First-principles data

Calculations on NaK3Te2 [P-4m2] with PBEsol yield a unit cell volume of 247.8 Å³ and a number of formula units Z of 1.
Calculations on ZnAg2GeS4 [I-42m] with MACE-MPA-0 (machine-learned potential) yield a unit-cell volume (16 atoms) of 355.2 Å³.
Calculations on cubic TiCdO3 with SevenNet-0 (machine-learned potential) yield a volume of the conventional unit cell of 58.60 Å³ and a number of atoms in the cell of 5.
With optPBE-vdW, we obtain for ordered Zr0.5Ti0.5V2Mo3 [C2/m] a unit cell volume of 371.2 Å³ and a number of atoms in the cell of 24.
Calculations on Pb3Pt2NiYbLa2 [Amm2] with r2SCAN yield a volume of the conventional unit cell of 425.0 Å³ and a number of formula units Z of 2.
Calculations on CaBaSi [Pnma] with r2SCAN+rVV10 yield a unit cell volume of 391.2 Å³, a number of atoms in the cell of 12 and a volume per atom of 32.60 Å³.
With r2SCAN, we obtain for BiAuLi2 [F-43m] a unit cell volume of 306.6 Å³, a number of atoms in the cell of 16 and a volume per atom of 19.16 Å³.
With r2SCAN, we obtain for Pt2PbSrBa2O6 [Cm] a volume of the unit cell of 399.2 Å³ and a number of atoms in the cell of 24.
With PBEsol, we obtain for ordered Na0.25Li0.75Cl0.5I0.5 [C2] a cell volume V of 440.6 Å³, a number of atoms in the cell of 16 and a volume per atom of 27.54 Å³.
With r2SCAN, we obtain for In2SbN [Pna21] a cell volume V (Z = 4) of 374.4 Å³.
Calculations on Bi2O2Se [I4/mmm] with RPBE yield a cell volume V (10 atoms) of 203.5 Å³.
Calculations on Ge11Sn3 [Cm] with r2SCAN yield a unit-cell volume of 708.8 Å³ and a number of formula units Z of 2.
With r2SCAN, we obtain for AlYTeO6 [P-31c] a unit-cell volume (18 atoms) of 213.5 Å³.
With PET-OMat-S (machine-learned potential), we obtain for monoclinic Nb6C5 [C2/m] a volume of the conventional unit cell of 273.4 Å³ and a number of atoms in the cell of 22.
Calculations on Pa3AuLi12Se16 [C2] with r2SCANh yield a conventional cell volume of 1384 Å³, a number of formula units Z of 2 and a volume per atom of 21.63 Å³.
Calculations on SrCsCl3 [Pnma] with r2SCAN+rVV10 yield a unit-cell volume (20 atoms) of 693.2 Å³.